DFT results

r2SCAN+rVV10 predicts that a cubic SrTl(110)/cubic InSb(110) stack (remark: this method failed a lab check: work of separation) has a work of separation of 1.06 J/m².
r2SCAN gives Ti3Rh4Zn in R-3m, rhombohedral a field gradient Vzz (Zn) of 0.46 ×10²¹ V/m², a field gradient's asymmetry (Zn) of 0.00, a quadrupole coupling size (Zn) of 1.36 MHz and a highest NQR line (Zn) of 0.409 MHz.
r2SCAN with HSE06 band edges gives a Cu contact on InP(110) (remark: this method failed a lab check: a barrier's change between two contacts on one III–V crystal; this method failed a lab check: a barrier's change between two nitrides or other such compounds on Si or Ge) an electron barrier of 0.26 eV and a hole barrier of 1.07 eV. Measurements on Cu on InP find a Schottky barrier for electrons of 0.5 eV ((110) face, 300 K, n-type, chemically etched surface, Richardson plot) and a Schottky barrier for holes of 0.85 eV ((110) face, 300 K, p-type, chemically etched surface, I-V).
r2SCAN+U gives Ba2NiFe10Sn2O22 in P-3m1, trigonal (evaluated at temperature T = 600 K) a lattice thermal conductivity within one 100 nm grain (a) of 2.5 W/(m K), a lattice thermal conductivity within one 100 nm grain (b) of 2.5 W/(m K) and a lattice thermal conductivity within one 100 nm grain (c) of 1.4 W/(m K).
r2SCAN+rVV10 gives (Al2O3)0.443(Y2O3)0.197(SiO2)0.361 glass (remark: a learned potential made the glass) an electronic dielectric constant of 2.85 and a static dielectric constant of 9.31.
PBEsol gives Y2TeS in R3m a volume of 24.0 Å³ per atom.
r2SCAN gives Sc2O2S in P63/mmc a lowest optical phonon at the zone centre (negative if imaginary) of 100.3 cm⁻¹, a mean lattice thermal conductivity at 300 K of 15.19 W/(m K), a lattice thermal conductivity across the c axis at 300 K of 16.97 W/(m K), a lattice thermal conductivity along the c axis at 300 K of 11.63 W/(m K) and a mean lattice thermal conductivity at 300 K with a single isotope of each element of 15.37 W/(m K).
r2SCAN+rVV10 predicts that Ga2SnTe in I-42d, tetragonal (evaluated at temperature T = 600 K) has a frequency below which heat is carried in 100 nm grains (50%) of 49 cm-1 and a frequency below which heat is carried in 100 nm grains (90%) of 91 cm-1.
r2SCAN gives Zr3RhIrIn3 in P-6, hexagonal an energy of formation of -0.72 eV per atom.
r2SCAN + SOC gives BaLaCuTeSe2 in Cmcm, orthorhombic (remark: The undoped crystal's own electrons and holes change the coefficient by 10 μV/K or more up to 10¹⁸ per cm³ at 900 K, and the second set's often at heavier doping and lower temperature too. Those values hang on the gap, and on giving electrons and holes the same relaxation time. r2SCAN usually makes a gap too narrow. HSE06 gives these bands a gap of 1.56 eV) a undoped Seebeck coefficient (600 K) of -221 μV/K and a undoped Seebeck coefficient (900 K) of -249 μV/K.
HSE06 + SOC gives HfZr2Pd4As4 in Pm, monoclinic a undoped Seebeck coefficient (third, 300 K) of -10 μV/K, a undoped Seebeck coefficient (third, 600 K) of -9 μV/K and a undoped Seebeck coefficient (third, 900 K) of -6 μV/K.
PET-OMat-S (machine-learned potential) predicts that vanadium on the Ta site in TaPd in P4/nmm, tetragonal (1 out of 16) has a substitution energy of 0.47 eV.
r2SCAN predicts that Ga3BO6 in Pnma has a hole self-trapping energy of 0.81 eV and a depth of the self-trapped hole's level of 2.02 eV.
r2SCAN+rVV10 gives amorphous Ti62Mg38 oxide (remark: a learned potential made the glass; this method failed its lab check; its conductivities tend to be low) a Allen-Feldman thermal conductivity (100 K) of 0.566 W/(m K), a Allen-Feldman thermal conductivity (150 K) of 0.851 W/(m K), a Allen-Feldman thermal conductivity (200 K) of 1.06 W/(m K), a Allen-Feldman thermal conductivity (250 K) of 1.20 W/(m K), a Allen-Feldman thermal conductivity (400 K) of 1.43 W/(m K) and a Allen-Feldman thermal conductivity (500 K) of 1.50 W/(m K).
r2SCAN+rVV10 gives Na8As2Se in C2/m a field gradient Vzz (As) of -3.45 ×10²¹ V/m², a field gradient's asymmetry (As) of 0.78, a quadrupole coupling size (As) of 26.0 MHz, a highest NQR line (As) of 14.2 MHz, a field gradient Vzz (Se) of -1.64 ×10²¹ V/m² and a field gradient's asymmetry (Se) of 0.77.
HSE06 predicts that SrPbPI in Pmm2 (on the lattice of SrPbPBr) has an onset of strong absorption (10 per μm) of 2.180 eV, a reflectance at 589 nm of 28.15 %, a refractive index at 589 nm of 3.213, an extinction coefficient at 589 nm of 0.371, a refractive index at 193 nm of 1.300 and an extinction coefficient at 193 nm of 1.643.
r2SCAN predicts that Nb2Fe3Si in P63/mmc, hexagonal has a volume of 13.4 Å³ per atom.
PBEsol gives ordered Hf0.5Zr1.5N in Amm2, orthorhombic a lowest optical phonon at the zone centre (negative if imaginary) of 41.00 cm⁻¹.
r2SCAN gives Gd-155 Moessbauer spectrometry of LiGdOS in P4/nmm, tetragonal an isomer shift against a source in SmPd3 (Gd) of 0.51 mm/s, a quadrupole coupling (Gd) of 6.15 mm/s, a field gradient Vzz (Gd) of 14.0 ×10²¹ V/m² and a field gradient's asymmetry (Gd) of 0.00.
r2SCAN+U gives Ca2NiMnO6 in P312, trigonal (evaluated at temperature T = 300 K) a median speed (heat carriers along the worst direction) of 2.6 km/s and a median lifetime (heat carriers along the worst direction) of 9.2 ps.
r2SCAN + SOC gives p-type transport in cubic germanium telluride (remark: The undoped crystal's own electrons and holes change the coefficient by 10 μV/K or more up to 10¹⁸ per cm³ at 300 K, up to 10¹⁹ at 600 K and up to 10²⁰ at 900 K, and the second set's often at heavier doping and lower temperature too. Those values hang on the gap, and on giving electrons and holes the same relaxation time. r2SCAN can close a real gap. HSE06 gives these bands a gap of 0.29 eV) a Seebeck coefficient at 300 K (doping 1e+18 per cm³) of 114 μV/K, a Seebeck coefficient at 300 K (doping 1e+19 per cm³) of 140 μV/K, a Seebeck coefficient at 300 K (doping 1e+20 per cm³) of 111 μV/K and a Seebeck coefficient at 300 K (doping 1e+21 per cm³) of 34 μV/K.
r2SCAN gives ordered Ba0.0625Sr0.9375 in P4/mmm, tetragonal a log moment slope with log volume of -0.11 and a hydrostatic bulk modulus of 11.9 GPa.
r2SCAN predicts that Sc4Zn3Al in R-3m has an electrons per atom (filled shells, Sc 3d) of 2.1, a band centre from the Fermi level (filled shells, Sc 3d) of -1.61 eV, an electrons per atom (filled shells, Zn 3d) of 9.9, a band centre from the Fermi level (filled shells, Zn 3d) of -7.27 eV, an electrons per atom (filled shells, Al 3p) of 3.0 and a band centre from the Fermi level (filled shells, Al 3p) of -2.25 eV.
r2SCAN gives Ti4CoCu in P4/mmm, tetragonal an energy of formation of -0.18 eV per atom.